Computed values

- monoclinic RbMgMnTe3 (#11): r2SCAN+rVV10 shifted to the HSE06 gap calculated absorption onset relative to the band gap 0.37 eV, direct optical absorption onset E_onset at 10 μm⁻¹ 0.99 eV, α_direct at λ = 589 nm 8.6 per μm, theoretical maximum power conversion efficiency of a 0.5 μm thick solar cell from direct absorption 7.7 %
- orthorhombic Ba5GeBi2 (#62): r2SCAN shifted to the HSE06 gap + spin-orbit coupling calculated absorption onset relative to the band gap 0.13 eV, direct optical absorption onset E_onset at 10 μm⁻¹ 1.14 eV, α_direct at λ = 589 nm 42 per μm, theoretical maximum power conversion efficiency of a 0.5 μm thick solar cell from direct absorption 15.9 %
- trigonal BiAlIrO6 (#163): r2SCAN shifted to the HSE06 gap calculated absorption onset relative to the band gap 0.21 eV, direct optical absorption onset E_onset at 10 μm⁻¹ 1.06 eV, α_direct at λ = 589 nm 34 per μm, theoretical maximum power conversion efficiency of a 0.5 μm thick solar cell from direct absorption 18.6 %
- tetragonal GdPoCl (#129): r2SCAN+rVV10 shifted to the HSE06 gap calculated absorption onset relative to the band gap 0.35 eV, direct optical absorption onset E_onset at 10 μm⁻¹ 1.80 eV, α_direct at λ = 589 nm 8.5 per μm, theoretical maximum power conversion efficiency of a 0.5 μm thick solar cell from direct absorption 22.9 %
- monoclinic Na2NpSbSe4 (#10): r2SCAN+rVV10 shifted to the HSE06 gap calculated absorption onset relative to the band gap 0.53 eV, α_direct at λ = 589 nm 1.4 per μm, theoretical maximum power conversion efficiency of a 0.5 μm thick solar cell from direct absorption 19.0 %
- CaAgF5 (P-1): r2SCAN shifted to the HSE06 gap calculated absorption onset relative to the band gap 0.02 eV, direct optical absorption onset E_onset at 10 μm⁻¹ 2.23 eV, α_direct at λ = 589 nm 0.00 per μm, theoretical maximum power conversion efficiency of a 0.5 μm thick solar cell from direct absorption 17.3 %
- Na2PbPuCl8 (P2/m): r2SCAN+rVV10 shifted to the HSE06 gap calculated absorption onset relative to the band gap 0.31 eV, direct optical absorption onset E_onset at 10 μm⁻¹ 4.35 eV, α_direct at λ = 589 nm 1.4 per μm, theoretical maximum power conversion efficiency of a 0.5 μm thick solar cell from direct absorption 21.6 %
- orthorhombic BaYAuTe3 (#63): r2SCAN+rVV10 shifted to the HSE06 gap calculated absorption onset relative to the band gap 0.69 eV, direct optical absorption onset E_onset at 10 μm⁻¹ 2.70 eV, α_direct at λ = 589 nm 3.4 per μm, theoretical maximum power conversion efficiency of a 0.5 μm thick solar cell from direct absorption 18.4 %
- tetragonal Ba2BiTcO6 (#87): r2SCAN shifted to the HSE06 gap calculated absorption onset relative to the band gap 0.26 eV, direct optical absorption onset E_onset at 10 μm⁻¹ 2.11 eV, α_direct at λ = 589 nm 9.8 per μm, theoretical maximum power conversion efficiency of a 0.5 μm thick solar cell from direct absorption 26.3 %
- KMn3FeO8 (Cm): r2SCAN+U shifted to the HSE06 gap calculated absorption onset relative to the band gap 0.26 eV, direct optical absorption onset E_onset at 10 μm⁻¹ 3.36 eV, α_direct at λ = 589 nm 0.00 per μm, theoretical maximum power conversion efficiency of a 0.5 μm thick solar cell from direct absorption 5.2 %
- orthorhombic BaPdS2 (#63): r2SCAN+rVV10 shifted to the HSE06 gap calculated absorption onset relative to the band gap 0.68 eV, direct optical absorption onset E_onset at 10 μm⁻¹ 2.64 eV, α_direct at λ = 589 nm 2.0 per μm, theoretical maximum power conversion efficiency of a 0.5 μm thick solar cell from direct absorption 17.7 %
- trigonal KRuAsO6 (#149): r2SCAN shifted to the HSE06 gap calculated absorption onset relative to the band gap 0.01 eV, direct optical absorption onset E_onset at 10 μm⁻¹ 1.70 eV, α_direct at λ = 589 nm 23 per μm, theoretical maximum power conversion efficiency of a 0.5 μm thick solar cell from direct absorption 26.0 %
- orthorhombic TaCu3Po2Se2 (#35): r2SCAN+rVV10 shifted to the HSE06 gap calculated absorption onset relative to the band gap 0.64 eV, direct optical absorption onset E_onset at 10 μm⁻¹ 2.41 eV, α_direct at λ = 589 nm 0.73 per μm, theoretical maximum power conversion efficiency of a 0.5 μm thick solar cell from direct absorption 13.2 %
- orthorhombic Ce5C2Br9 (#62): r2SCAN+U shifted to the HSE06 gap calculated absorption onset relative to the band gap 0.09 eV, direct optical absorption onset E_onset at 10 μm⁻¹ 2.87 eV, α_direct at λ = 589 nm 0.00 per μm, theoretical maximum power conversion efficiency of a 0.5 μm thick solar cell from direct absorption 8.2 %
- monoclinic LaAlTe3 (#12): r2SCAN+rVV10 shifted to the HSE06 gap calculated absorption onset relative to the band gap 0.70 eV, direct optical absorption onset E_onset at 10 μm⁻¹ 2.57 eV, α_direct at λ = 589 nm 1.6 per μm, theoretical maximum power conversion efficiency of a 0.5 μm thick solar cell from direct absorption 15.1 %
- rhombohedral Bi6SnTe10 (#166): r2SCAN+rVV10 shifted to the HSE06 gap calculated absorption onset relative to the band gap 0.22 eV, direct optical absorption onset E_onset at 10 μm⁻¹ 1.28 eV, α_direct at λ = 589 nm 100 per μm, theoretical maximum power conversion efficiency of a 0.5 μm thick solar cell from direct absorption 23.0 %